## AsCr3N (space group I4/mcm), neutral vacancy on the chromium sublattice, site 8h at 0.17 0.67 0, Cr-rich
r²SCAN results
E_f: 0.51 eV